Formula & Symmetry & System & Method & Remark & Result \\
\hline
SrMg2BiSb & P3m1 & holes & r2SCAN with spin–orbit coupling & The undoped crystal's own electrons and holes change the coefficient by 10 μV/K or more up to 10¹⁸ per cm³ at 900 K, and the second set's often at heavier doping and lower temperature too. Those values hang on the gap, and on giving electrons and holes the same relaxation time. r2SCAN usually makes a gap too narrow. HSE06 gives these bands a gap of 0.86 eV & maximum power factor divided by relaxation time at 300 K with a Seebeck coefficient magnitude of at least 100 μV/K 3.9 ×10¹⁰ W/(m K² s) \\
MoSi2-type OsAl$_{2}$ & - & negative charge carriers (e⁻) & r2SCAN with spin–orbit coupling & The undoped crystal's own electrons and holes change the coefficient by 10 μV/K or more up to 10¹⁹ per cm³ at 600 K and up to 10²⁰ at 900 K, and the second set's often at heavier doping and lower temperature too. Those values, of which some even have their sign reversed, hang on the gap, and on giving electrons and holes the same relaxation time. HSE06 gives these bands a gap of 1.05 eV & maximum PF/τ at 300 K 24 ×10¹⁰ W/(m K² s); maximum PF/τ at 600 K 70 ×10¹⁰ W/(m K² s); maximum PF/τ at 900 K 110 ×10¹⁰ W/(m K² s) \\
CdBeS2 & Pmc21 & holes & HSE06 with spin–orbit coupling & - & maximum power factor divided by relaxation time at 600 K with a Seebeck coefficient magnitude of at least 100 μV/K 16 ×10¹⁰ W/(m K² s) \\
Ca$_{3}$Ti$_{2}$O$_{7}$ & Cmc2$_{1}$, no. 36 & negative charge carriers (e⁻) & HSE06 with spin–orbit coupling & - & maximum PF/τ at 300 K 11 ×10¹⁰ W/(m K² s); maximum PF/τ at 600 K 23 ×10¹⁰ W/(m K² s); maximum PF/τ at 900 K 33 ×10¹⁰ W/(m K² s) \\
MgPdF6 & R-3 & electrons & HSE06 with spin–orbit coupling & The electrons are so heavy that they may hop rather than move in bands, which the calculation assumes & maximum PF/τ at 300 K 16 ×10¹⁰ W/(m K² s); maximum PF/τ at 600 K 17 ×10¹⁰ W/(m K² s); maximum PF/τ at 900 K 14 ×10¹⁰ W/(m K² s) \\
FeSi4P4 & P1 & electrons & HSE06 with spin–orbit coupling & - & maximum PF/τ at 300 K 9.3 ×10¹⁰ W/(m K² s); maximum PF/τ at 600 K 25 ×10¹⁰ W/(m K² s); maximum PF/τ at 900 K 45 ×10¹⁰ W/(m K² s) \\
Sr$_{3}$Al$_{4}$O$_{9}$ & P$\bar{1}$, no. 2 & negative charge carriers (e⁻) & HSE06 with spin–orbit coupling & - & maximum PF/τ at 300 K 2.7 ×10¹⁰ W/(m K² s); maximum PF/τ at 600 K 7.5 ×10¹⁰ W/(m K² s); maximum PF/τ at 900 K 13 ×10¹⁰ W/(m K² s) \\
Ti2NiRuSb2 & I-42d & holes & HSE06 with spin–orbit coupling & - & maximum PF/τ at 300 K 15 ×10¹⁰ W/(m K² s); maximum PF/τ at 600 K 48 ×10¹⁰ W/(m K² s); maximum PF/τ at 900 K 74 ×10¹⁰ W/(m K² s) \\
AgCuCdSnSe$_{4}$ & I$\bar{4}$, no. 82 & negative charge carriers (e⁻) & HSE06 with spin–orbit coupling & - & maximum PF/τ at 300 K 1.1 ×10¹⁰ W/(m K² s); maximum PF/τ at 600 K 4.2 ×10¹⁰ W/(m K² s); maximum PF/τ at 900 K 11 ×10¹⁰ W/(m K² s) \\
Mg$_{2}$Ti$_{3}$O$_{8}$ & P6$_{3}$mc, no. 186 & negative charge carriers (e⁻) & r2SCAN with spin–orbit coupling & - & maximum PF/τ at 300 K 23 ×10¹⁰ W/(m K² s); maximum PF/τ at 600 K 39 ×10¹⁰ W/(m K² s); maximum PF/τ at 900 K 44 ×10¹⁰ W/(m K² s) \\
caesium silver indium chloride double perovskite & - & conduction electrons & HSE06 with spin–orbit coupling & - & maximum PF/τ at 300 K 2.3 ×10¹⁰ W/(m K² s); maximum PF/τ at 600 K 6.3 ×10¹⁰ W/(m K² s); maximum PF/τ at 900 K 11 ×10¹⁰ W/(m K² s) \\
LaYO$_{3}$ & P2$_{1}$/m, no. 11 & positive charge carriers (holes) & r2SCAN with spin–orbit coupling & - & maximum PF/τ at 300 K 23 ×10¹⁰ W/(m K² s); maximum PF/τ at 600 K 34 ×10¹⁰ W/(m K² s); maximum PF/τ at 900 K 38 ×10¹⁰ W/(m K² s) \\
CaTi$_{5}$O$_{11}$ & Pnma, no. 62 & positive charge carriers (holes) & hybrid DFT (HSE06) & The holes are so heavy that they may hop rather than move in bands, which the calculation assumes & maximum PF/τ at 300 K 9.3 ×10¹⁰ W/(m K² s); maximum PF/τ at 600 K 16 ×10¹⁰ W/(m K² s); maximum PF/τ at 900 K 20 ×10¹⁰ W/(m K² s) \\
GaSbO$_{4}$ & Cmmm, no. 65 & positive charge carriers (holes) & r2SCAN with spin–orbit coupling & - & maximum PF/τ at 300 K 4.9 ×10¹⁰ W/(m K² s); maximum PF/τ at 600 K 14 ×10¹⁰ W/(m K² s); maximum PF/τ at 900 K 25 ×10¹⁰ W/(m K² s) \\
IOF3 & P212121 & holes & HSE06 with spin–orbit coupling & - & maximum PF/τ at 300 K 5.3 ×10¹⁰ W/(m K² s); maximum PF/τ at 600 K 13 ×10¹⁰ W/(m K² s); maximum PF/τ at 900 K 19 ×10¹⁰ W/(m K² s) \\
stannite-type Cu$_{2}$ZnSnSe$_{4}$ & - & negative charge carriers (e⁻) & r2SCAN with spin–orbit coupling & The undoped crystal's own electrons and holes change the coefficient by 10 μV/K or more up to 10¹⁸ per cm³ at 300 K, up to 10¹⁹ at 600 K and up to 10²⁰ at 900 K, and the second set's often at heavier doping and lower temperature too. Those values hang on the gap, and on giving electrons and holes the same relaxation time. r2SCAN usually makes a gap too narrow. HSE06 gives these bands a gap of 0.57 eV & maximum PF/τ at 300 K 3.9 ×10¹⁰ W/(m K² s); maximum PF/τ at 600 K 13 ×10¹⁰ W/(m K² s); maximum PF/τ at 900 K 23 ×10¹⁰ W/(m K² s) \\
Sc2TeSe2 & Immm & holes & HSE06 with spin–orbit coupling & - & maximum power factor divided by relaxation time at 300 K with a Seebeck coefficient magnitude of at least 100 μV/K 2.3 ×10¹⁰ W/(m K² s); maximum power factor divided by relaxation time at 600 K with a Seebeck coefficient magnitude of at least 100 μV/K 16 ×10¹⁰ W/(m K² s) \\
BaCdS$_{2}$ & Pnma, no. 62 & negative charge carriers (e⁻) & r2SCAN with spin–orbit coupling & - & maximum PF/τ at 300 K 2.3 ×10¹⁰ W/(m K² s); maximum PF/τ at 600 K 6.5 ×10¹⁰ W/(m K² s); maximum PF/τ at 900 K 12 ×10¹⁰ W/(m K² s) \\
HfTiO$_{4}$ & P1, no. 1 & negative charge carriers (e⁻) & r2SCAN with spin–orbit coupling & The electrons are so heavy that they may hop rather than move in bands, which the calculation assumes & maximum PF/τ at 300 K 6.2 ×10¹⁰ W/(m K² s); maximum PF/τ at 600 K 8.0 ×10¹⁰ W/(m K² s); maximum PF/τ at 900 K 8.9 ×10¹⁰ W/(m K² s) \\
Zn$_{3}$MoN$_{4}$ & Pmn2$_{1}$, no. 31 & positive charge carriers (holes) & r2SCAN with spin–orbit coupling & - & maximum PF/τ at 300 K 8.0 ×10¹⁰ W/(m K² s); maximum PF/τ at 600 K 20 ×10¹⁰ W/(m K² s); maximum PF/τ at 900 K 28 ×10¹⁰ W/(m K² s) \\
C40 CrSi2 & P6222 & electrons & HSE06 with spin–orbit coupling & - & maximum PF/τ at 300 K 13 ×10¹⁰ W/(m K² s); maximum PF/τ at 600 K 32 ×10¹⁰ W/(m K² s); maximum PF/τ at 900 K 47 ×10¹⁰ W/(m K² s) \\
AgInGeSe4 & I-4 & electrons & HSE06 with spin–orbit coupling & - & maximum PF/τ at 300 K 1.6 ×10¹⁰ W/(m K² s); maximum PF/τ at 600 K 4.2 ×10¹⁰ W/(m K² s); maximum PF/τ at 900 K 7.5 ×10¹⁰ W/(m K² s) \\
wurtzite ZnTe & P6$_{3}$mc, no. 186 & positive charge carriers (holes) & r2SCAN with spin–orbit coupling & - & maximum PF/τ at 300 K 4.7 ×10¹⁰ W/(m K² s); maximum PF/τ at 600 K 14 ×10¹⁰ W/(m K² s); maximum PF/τ at 900 K 25 ×10¹⁰ W/(m K² s) \\
NdOBr & P4/nmm, no. 129 & negative charge carriers (e⁻) & r2SCAN with spin–orbit coupling & - & maximum PF/τ at 300 K 28 ×10¹⁰ W/(m K² s); maximum PF/τ at 600 K 69 ×10¹⁰ W/(m K² s); maximum PF/τ at 900 K 94 ×10¹⁰ W/(m K² s) \\
SrGaAs & Pnma, no. 62 & positive charge carriers (holes) & HSE06 with spin–orbit coupling & - & maximum PF/τ at 300 K 6.8 ×10¹⁰ W/(m K² s); maximum PF/τ at 600 K 19 ×10¹⁰ W/(m K² s); maximum PF/τ at 900 K 25 ×10¹⁰ W/(m K² s) \\
SrMgSn & Pnma, no. 62 & negative charge carriers (e⁻) & HSE06 with spin–orbit coupling & - & maximum PF/τ at 300 K 11 ×10¹⁰ W/(m K² s); maximum PF/τ at 600 K 33 ×10¹⁰ W/(m K² s); maximum PF/τ at 900 K 57 ×10¹⁰ W/(m K² s) \\
Ba$_{2}$SrSc$_{2}$O$_{6}$ & I4/mmm, no. 139 & positive charge carriers (holes) & r2SCAN with spin–orbit coupling & - & maximum PF/τ at 300 K 5.7 ×10¹⁰ W/(m K² s); maximum PF/τ at 600 K 14 ×10¹⁰ W/(m K² s); maximum PF/τ at 900 K 29 ×10¹⁰ W/(m K² s) \\
CdZn$_{3}$S$_{4}$ & P$\bar{4}$3m, no. 215 & positive charge carriers (holes) & HSE06 with spin–orbit coupling & - & maximum PF/τ at 300 K 17 ×10¹⁰ W/(m K² s); maximum PF/τ at 600 K 49 ×10¹⁰ W/(m K² s); maximum PF/τ at 900 K 87 ×10¹⁰ W/(m K² s) \\
rock-salt HoAs & - & negative charge carriers (e⁻) & hybrid DFT (HSE06) & - & maximum PF/τ at 300 K 1.9 ×10¹⁰ W/(m K² s); maximum PF/τ at 600 K 7.6 ×10¹⁰ W/(m K² s); maximum PF/τ at 900 K 16 ×10¹⁰ W/(m K² s) \\
AgIn$_{2}$AsS$_{2}$ & I$\bar{4}$m2, no. 119 & positive charge carriers (holes) & r2SCAN with spin–orbit coupling & The undoped crystal's own electrons and holes change the coefficient by 10 μV/K or more up to 10¹⁹ per cm³ at 600 K and up to 10²⁰ at 900 K, and the second set's often at heavier doping and lower temperature too. Those values, of which some even have their sign reversed, hang on the gap, and on giving electrons and holes the same relaxation time. r2SCAN usually makes a gap too narrow. HSE06 gives these bands a gap of 0.77 eV & maximum PF/τ at 300 K 10 ×10¹⁰ W/(m K² s); maximum PF/τ at 600 K 29 ×10¹⁰ W/(m K² s); maximum PF/τ at 900 K 48 ×10¹⁰ W/(m K² s) \\
Sc$_{2}$WO$_{6}$ & P4$_{2}$/mnm, no. 136 & negative charge carriers (e⁻) & r2SCAN with spin–orbit coupling & - & maximum PF/τ at 300 K 10 ×10¹⁰ W/(m K² s); maximum PF/τ at 600 K 17 ×10¹⁰ W/(m K² s); maximum PF/τ at 900 K 18 ×10¹⁰ W/(m K² s) \\
MgIn2SnO6 & R3 & electrons & HSE06 with spin–orbit coupling & - & maximum PF/τ at 300 K 2.1 ×10¹⁰ W/(m K² s); maximum PF/τ at 600 K 5.8 ×10¹⁰ W/(m K² s); maximum PF/τ at 900 K 10 ×10¹⁰ W/(m K² s) \\